First-principles data

We ran r²SCAN+rVV10 on C5H4NBr3 [C2/m] and found that its elastic constant C11 is 31.9 GPa, its elastic constant C12 is 3.8 GPa, its elastic constant C13 is 17.5 GPa, its elastic constant C22 is 21.2 GPa, its elastic constant C23 is 3.3 GPa and its elastic constant C33 is 36.4 GPa.